CaLa2Zn (P4mm, no. 99), neutral zinc vacancy (VZn), relative to the pure elements, supercell of 32 atoms
functional: HSE06
remark: doubtful: it includes the strain energy of another functional's geometry
formation enthalpy: 0.82 eV

Ba2Rh3IrSn4 (P-4m2, no. 115), neutral interstitial iridium (Ir_i), relative to the pure elements, supercell of 30 atoms
functional: MACE-MPA-0 (machine-learned potential)
formation enthalpy: 1.71 eV

CuAlTe2 (I-42d), neutral Cu vacancy, Cu-rich
functional: r²SCAN
formation enthalpy: 0.23 eV

Ta7Mo (Im-3m, no. 229), neutral molybdenum-on-tantalum antisite (MoTa) (next to 8 Ta), 32-atom host supercell, Ta-rich regime
functional: PET-OMat-S (machine-learned potential)
formation enthalpy: -0.17 eV

LaSc5Zn4 (P4/mmm, no. 123), neutral zinc vacancy (VZn), Wyckoff site 2g, x = 0, y = 0, z = 0.41, zinc-rich environment
functional: r²SCAN
formation enthalpy: 1.72 eV

BaFeN3 (P-1, no. 2), neutral nitrogen vacancy (VN) (site 1 of 3), relative to the pure elements, supercell of 30 atoms
functional: SevenNet-l3i5 (machine-learned potential)
formation enthalpy: 0.58 eV

Ag14GaSn (Amm2, no. 38), neutral silver vacancy (VAg) (site 4 of 7), relative to the pure elements, supercell of 32 atoms
functional: LDA
remark: doubtful: it includes the strain energy of another functional's geometry
formation enthalpy: 1.17 eV

RbTlS (C2/m, no. 12), neutral thallium-on-sulfur antisite (TlS), relative to the pure elements, supercell of 36 atoms
functional: PBEsol
remark: doubtful: it relaxed to a cell whose proportions differ from the given one's by over 8%
formation enthalpy: 3.18 eV

V3W (Fm-3m, no. 225), neutral interstitial hydrogen (H_i), 32-atom host supercell, W-rich regime
functional: r2SCAN+SOC
remark: doubtful: it includes the strain energy of another functional's geometry
formation enthalpy: -0.25 eV

WVS2Se2 (P1, no. 1), neutral selenium vacancy (Vac_Se) (site 2 of 4), relative to the pure elements, supercell of 24 atoms
functional: r2SCAN-L
remark: doubtful: it includes the strain energy of another functional's geometry
formation enthalpy: 2.42 eV

WMo2C3 (P-62m), neutral B interstitial, 36-atom cell, from the pure elements
functional: HSE06
remark: doubtful: it includes the strain energy of another functional's geometry
formation enthalpy: 0.32 eV

MgSb4Se7 (C2/m, no. 12), neutral antimony vacancy (VSb), antimony-rich environment
functional: r2SCAN+rVV10
formation enthalpy: 1.36 eV

La2OSeF2 (R-3m), neutral La vacancy, site 6c at 0 0 0.13, La-rich
functional: r²SCAN
formation enthalpy: 11.52 eV

CuIn2PSe2 (I-4m2, no. 119), neutral copper vacancy (VCu), copper-rich environment
functional: r2SCAN+rVV10
formation enthalpy: 0.33 eV

Mo2SbS2 (P21/m, no. 11), neutral molybdenum vacancy (VMo), Wyckoff 2e, x = 0.34, y = 0.25, z = 0.52, molybdenum-rich growth conditions
functional: r²SCAN
formation enthalpy: 2.34 eV

Ti8ON7 (Fm-3m, no. 225), neutral titanium vacancy (VTi), Wyckoff 24e, x = 0.26, y = 0, z = 0, titanium-rich growth conditions
functional: r²SCAN
formation enthalpy: 2.35 eV